DFT results

1. K2Sc2PuS6 (C2/m, #12): r²SCAN+rVV10 shifted to the HSE06 gap theoretical offset of the absorption onset above the band gap 0.22 eV, photon energy hν at the 10 per micron onset of direct absorption 3.32 eV, absorption coefficient at 589 nm from direct transitions 0.00 per μm, ideal solar conversion efficiency of a 0.5 micron thick PV cell without phonon-assisted absorption 15.7 %